PBEsol+DMFT predicts that orthorhombic MgNi₂AsP [Fmm2] has a coefficient of the T-linear term in the electronic heat capacity of 5.330 mJ/(mol K²).

PBEsol+DMFT gives orthorhombic Co₃Cu [Pmmn] a coefficient of the T-linear term in the electronic heat capacity of 101.28 mJ/(mol K²).

PBEsol+DMFT predicts that orthorhombic Zr₃NiO [Cmcm] ((001) in-plane biaxial strain of +2%, no out-of-plane cell relaxation) has a coefficient of the T-linear term in the electronic heat capacity of 9.370 mJ/(mol K²).

PBEsol+DMFT gives arsenopyrite-type rhodium diantimonide (RhSb2) (-1.2% [100] uniaxial strain) a coefficient of the T-linear term in the electronic heat capacity of 0.258 mJ/(mol K²).